Computed values

crystal	space group	method	result
Hf6Cd4Tl2N3	C2/m	r2SCAN	unit cell volume 536.4 Å³; number of atoms in the cell 30
GaScBAs3	P6_3mc	PBE+D3(BJ)	cell volume V (Z = 2) 201.6 Å³
He2FeSiF6	I4/mmm	r2SCAN+U	volume of the unit cell 214.4 Å³; number of atoms in the cell 20; volume per atom 10.72 Å³
AgZnGaS3	C222_1	r2SCAN	volume of the unit cell (Z = 4) 499.9 Å³; volume per atom 20.83 Å³